Br1 Cs1 O6 Pd1 (P312, No. 149) by r2SCAN+D3(BJ)-ATM -> min. optical phonon freq. at Γ (imag. as negative) 53.79 cm-1, ⟨ε$_∞$⟩ 4.431, directionally averaged long-wavelength refractive index 2.105
sodium chromium titanium sulfide NaCrTiS$_4$ (Cm, No. 8), at a pressure of 10 GPa by HLE17 -> computed VBM–CBM gap 0.47 eV
Mg-Au-Sn compound Mg$_2$Au$_2$Sn (P4/mbm, No. 127) by r2SCAN -> Bader partial charge averaged over Mg sites 1.62 e, Bader partial charge averaged over Au sites -1.58 e, Bader partial charge averaged over Sn sites -0.08 e
silver manganese oxide AgMnO$_2$ (C2/m, No. 12), (100) in-plane biaxial strain of +2%, no out-of-plane cell relaxation by TPSS (remark: not the ground state) -> D(E) averaged from about 0.2 eV below to about 0.2 eV above E$_F$ 0.062 states/eV per atom, spin polarization around the Fermi energy 77.79 %, maximum site-projected spin moment 3.625 μ_B